S_F in rutile-type F2Zn (in the growth that favours it most) was studied in r²SCAN with HSE06 band edges (remark: further charges may be stable), where its energy of defect formation with the Fermi level at the gap centre equals 2.36 eV.
Within r²SCAN with HSE06 band edges, F on S's site in BaAl4S7 (Pmn21) (site 2a at 0 0.86 0.52, in the growth that favours it most) is found to have an energy of defect formation with the Fermi level at the gap centre of 0.47 eV.
Within r²SCAN with HSE06 band edges, Si_Ga in monoclinic Ba2Ga2MgP4 (C2/m) (in the growth that favours it most) is found to have an energy of defect formation with the Fermi level at the gap centre of 0.18 eV.
C_P in trigonal Mg2P2Zn (P3m1) (site 1c at 2/3 1/3 0.13, in the growth that favours it most) was studied in r²SCAN with HSE06 band edges, where its energy of defect formation with the Fermi level at the gap centre equals 1.98 eV.
Within r²SCAN with HSE06 band edges, Mg_Al in trigonal Ag2AlGaO4 (P-3m1) (in equilibrium with the phases into which the crystal would decompose) (remark: further charges may be stable) is found to have an energy of defect formation with the Fermi level at the gap centre of 0.68 eV.
Within r²SCAN with HSE06 band edges, V_Ti in triclinic CaHfO7Ti2 (P-1) (site 2i at 0.08 0.48 0.25, in the growth that favours it most) is found to have an energy of defect formation with the Fermi level at the gap centre of 3.07 eV.
Within r²SCAN with HSE06 band edges, As on S's site in Cu3AsS4 (I-42m) (in the growth that favours it most) (remark: further charges may be stable) is found to have an energy of defect formation with the Fermi level at the gap centre of 1.71 eV.
C on O's site in LiCuO (I4/mmm) (in the growth that favours it most) was studied in r²SCAN with HSE06 band edges, where its energy of defect formation with the Fermi level at the gap centre equals 7.55 eV.